DFT results

## ordered AlAs$_{0.75}$P$_{0.25}$ in P$\bar{4}$3m
DFT-PBEsol results
electron effective mass m*: 0.30 m_0

## ReO3-type scandium trifluoride
MS2 results
remark: doubtful
electron effective mass m*: 1.64 m_0